Calculated properties

Q: What does r2SCAN+rVV10 give for LiSbO2 (P21/c)?
A: The exfoliation energy is 17.4 meV/Å², the exfoliation energy is 29 meV/atom and the layer ionisation energy is 5.72 eV.

Q: What does r2SCAN+rVV10 give for 1T-RhTe2?
A: The exfoliation energy is 44.1 meV/Å² and the exfoliation energy without the dispersion term is 25.78 meV/Å².

Task: estimate the r2SCAN+rVV10 result for SnAs (C2/m).
Answer: exfoliation energy 22.3 meV/Å², exfoliation energy 91 meV/atom and layer ionisation energy 5.37 eV

Task: estimate the r2SCAN+D3 result for Bi15Po2O16Cl15 (No. 99).
Answer: exfoliation energy 26.6 meV/Å²